r2SCAN run on LaAg4Ga2 (space group Cmmm, No. 65) finished: conventional cell volume (14 atoms) = 280.6 Å³
SevenNet-0 (machine-learned potential) run on ScSbTe (space group P4/nmm, No. 129) finished: conventional cell volume (6 atoms) = 167.4 Å³
r2SCAN+rVV10 run on Cs2(NO2)(NO3) (space group Ima2, No. 46) finished: conventional cell volume (36 atoms) = 661.7 Å³, volume per atom = 18.38 Å³
PET-MAD-S 1.6 (machine-learned potential) run on La2C2N4ClF (space group Pm) finished: conventional cell volume = 153.2 Å³, number of atoms in the cell = 10, volume per atom = 15.32 Å³
r2SCAN+D3(BJ) run on Bi4Sb2SeTe8 (space group Cm, No. 8) finished: conventional cell volume = 1015 Å³, number of formula units Z = 2
r2SCAN+rVV10 run on Be2CrO4H (space group R-3m, No. 166) finished: conventional cell volume (hexagonal axes, 24 atoms) = 180.0 Å³
PBE run on fluorite-type PtAl2 (space group Fm-3m) finished: conventional cell volume = 214.2 Å³, number of atoms in the cell = 12
PBEsol run on AuRhS2 (space group P2/c, No. 13) finished: conventional cell volume = 144.0 Å³, number of formula units Z = 2, volume per atom = 18.00 Å³
r2SCAN run on Ca3Hf2ZrP6 (space group C2/m, No. 12) finished: conventional cell volume = 505.4 Å³, number of formula units Z = 2, volume per atom = 21.06 Å³
PET-MAD-S 1.6 (machine-learned potential) run on In3AlAs4 (space group Pmmm) finished: conventional cell volume = 182.3 Å³, number of atoms in the cell = 8, volume per atom = 22.79 Å³
vdW-DF-cx run on Si3CGe2 (space group I-4m2, No. 119) finished: conventional cell volume (12 atoms) = 210.2 Å³, volume per atom = 17.52 Å³
MACE-MPA-0 (machine-learned potential) run on A15 V3Pb finished: conventional cell volume (Z = 2) = 126.0 Å³, volume per atom = 15.74 Å³